Compound & Symmetry & System & Theory & κ$_L$ along c at room temperature (r2SCAN+U, phonon BTE) [W/mK] & experiment \\
\hline
delafossite CuAlO$_2$ & No. 166 & temperature: 300, grain: 20 & r2SCAN+U & 72.97 & thermal conductivity = 3.5 W/(m K) (delafossite, 298 K) \\